* 2H-tungsten ditelluride, +0.75% uniaxial strain along [11-20]: MN12-SX (remark: doubtful) photon energy at which the absorption coefficient reaches 10 μm⁻¹ 1.649 eV
* Be₂Si₂NAs₃ (C2): evGW@r2SCAN photon energy at which the absorption coefficient reaches 10 μm⁻¹ 2.933 eV, reflectivity R(λ = 589 nm) 29.23 %, refractive index at 589 nm 3.354, k at 589 nm 0.036, refractive index at 193 nm 2.449, k at 193 nm 2.750